Calculated properties

Within r²SCAN, C2S (Ca$_{2}$SiO$_{4}$) (P2$_{1}$/c) (calculated at 300 K) is found to have a κ$_{L}$,a of 4.3 W m-1 K-1, a κ$_{lat}$ (b axis) of 3.7 W m-1 K-1 and a lattice thermal conductivity along [001] of 4.1 W m-1 K-1.